Simulation summary

At the a model fitted to full electron-phonon transport (PBEsol, on bands fitted to HSE06's, with spin-orbit coupling) level, AlTe (P63/mmc) shows a peak directionally averaged thermoelectric power factor for holes, predicted by a model fit to full matrix elements of 8.2 μW/(cm K²).